Calculated properties

DFT (PBEsol) run on orthorhombic Re₃Pd₅ (space group Cmmm) finished: E_f = 0.19 eV atom⁻¹
DFT (r2SCAN) run on orthorhombic TaW₂Mo (space group Immm) finished: E_f = -0.12 eV atom⁻¹
DFT (r2SCAN) run on orthorhombic SrCu₂TiS₄ (space group I222) finished: E_f = -1.23 eV atom⁻¹
r²SCAN+rVV10 run on orthorhombic Fe₂InB₂ (space group Cmmm) (remark: not the ground state; doubtful: it includes the strain energy of another functional's geometry) finished: E_f = -0.03 eV atom⁻¹
DFT (PBEsol) run on monoclinic BeCuGaS₃ (space group Cm) finished: E_f = -0.76 eV atom⁻¹
LAK run on tetragonal B₂NP (space group P-4m2) finished: E_f = -0.31 eV atom⁻¹
DFT (r2SCAN) run on Cu₂Hg₀.₅Mn₀.₅SiSe₄ (space group Pmn2₁), statistically disordered mixed crystal finished: E_f = -0.43 eV atom⁻¹
LAK run on rhombohedral PbSi₃Ge₄ (space group R3m) (remark: doubtful: it includes the strain energy of another functional's geometry) finished: E_f = 0.19 eV atom⁻¹
DFT (PBEsol) run on tetragonal VW₂B₂ (space group P4/mbm) finished: E_f = -0.57 eV atom⁻¹
PET-MAD-S 1.6 (machine-learned potential) run on orthorhombic MgSn₂As₂ (space group Cmc2₁) finished: E_f = -0.10 eV atom⁻¹
DFT (PBEsol) run on hexagonal TaMnGaC (space group P-6m2) finished: E_f = -0.33 eV atom⁻¹
hybrid DFT (HSE06) run on monoclinic Cs₄Ag₂WSiS₈ (space group C2) finished: E_f = -0.95 eV atom⁻¹